Computed values

| formula | symmetry | method | remark | result |
|---|---|---|---|---|
| LaAsTe | Pnma | r²SCAN+rVV10 | - | cell volume V (12 atoms) 342.6 Å³ |
| CoNiSn₄ | R-3m | r2SCAN meta-GGA | - | unit cell volume (hexagonal axes) 352.8 Å³; number of atoms in the cell 18; volume per atom 19.60 Å³ |
| WTiC₂ | Amm2 | DFT (PBEsol) | - | unit cell volume 165.7 Å³; number of atoms in the cell 16 |
| magnesium metasilicate (MgSiO₃) | Pbcn | r2SCAN meta-GGA | - | cell volume V (40 atoms) 429.6 Å³; volume per atom 10.74 Å³ |
| TeSe₃ | R-3c | r²SCAN+D4 | - | unit cell volume (hexagonal axes) 590.8 Å³; number of formula units Z 6; volume per atom 24.62 Å³ |
| UNi5Al2 | I4/mmm | MACE-MPA-0 (machine-learned potential) | - | unit cell volume 209.6 Å³; number of atoms in the cell 16 |
| CrZnTe₂ | R-3m | DFT (PBEsol) | not the ground state | unit cell volume (hexagonal axes, 12 atoms) 268.0 Å³ |
| B₃InN₂As₂ | P3m1 | PET-OMAD-S (machine-learned potential) | - | cell volume V (8 atoms) 98.30 Å³ |
| Na6Si3OS8 | P21/c | vdW-DF3-opt2 | - | unit cell volume (Z = 4) 1548 Å³; volume per atom 21.50 Å³ |
| BaCdH₄ | P2₁/c | r2SCAN meta-GGA | - | unit cell volume (12 atoms) 173.4 Å³; volume per atom 14.45 Å³ |
| Ca₂SSe | P-4m2 | mBEEF | - | volume of the conventional unit cell 136.3 Å³; number of formula units Z 1; volume per atom 34.07 Å³ |
| GeSi4C5 | Imm2 | DFT (PBEsol) | - | unit-cell volume 212.9 Å³; number of atoms in the cell 20 |